DFT results

Calculations on RhB2 in Pmmn, orthorhombic with DFT-PBEsol yield a cell volume of 54.62 Å³ and a number of formula units Z of 2.

With MACE-MPA-0 (machine-learned potential), we obtain for MoAl in R-3m a cell volume (hexagonal axes) of 92.68 Å³ and a number of atoms in the cell of 6.

With DFT-PBEsol, we obtain for MgSiAs2 in Pna21 a cell volume of 374.5 Å³ and a number of atoms in the cell of 16.

Calculations on Zr5C in R-3m, rhombohedral with PET-OMAD-S (machine-learned potential) yield a cell volume (hexagonal axes) of 354.4 Å³ and a number of formula units Z of 3.